Simulation summary

[hybrid DFT (HSE06)] Hf(SeO3)2 in P-3: calculated minimum direct band gap = 5.77 eV
[DFT (r2SCAN)] AgAuHgS2 in C2/c: calculated minimum direct band gap = 1.45 eV
[DFT (r2SCAN)] α-Li3N: calculated minimum direct band gap = 1.69 eV
[hybrid DFT (HSE06)] B2BaH2O4 in C2/m: calculated minimum direct band gap = 4.90 eV
[hybrid DFT (HSE06)] BeH4O4Sr in C2: calculated minimum direct band gap = 6.16 eV
[hybrid DFT (HSE06)] Cl9Li3Lu2 in P1: calculated minimum direct band gap = 6.48 eV
[hybrid DFT (HSE06)] CsFeMn2Se4 in P2: calculated minimum direct band gap = 2.27 eV
[DFT (r2SCAN)] BeCs3I5 in I4/mcm: calculated minimum direct band gap = 4.67 eV
[DFT (r2SCAN)] ZnBe2N2 in Imm2: calculated minimum direct band gap = 2.92 eV
[HSE06+D3] (NO)(ClF4) in I4cm: calculated minimum direct band gap = 3.73 eV, calculated density = 2.31 g cm⁻³, formation energy with respect to competing phases = -7 meV atom⁻¹
[r²SCAN+U] Cl6MnTlW in P-6: calculated minimum direct band gap = 3.71 eV
[r²SCAN+U] CrO4RbSn in Pm: calculated minimum direct band gap = 3.08 eV
[DFT-PBE] BeF4Mn in Cmcm: calculated minimum direct band gap = 2.84 eV
[hybrid DFT (HSE06)] HfO6Rb2U in P4/mmm: calculated minimum direct band gap = 3.40 eV, calculated band-gap energy (incl. SOC) = 3.09 eV
[r²SCAN+rVV10] NiSO3·5H2O in P1: calculated minimum direct band gap = 3.15 eV
[r²SCANh] Al2Ge2Sr in P-3m1: calculated minimum direct band gap = 0.74 eV, calculated density = 4.13 g cm⁻³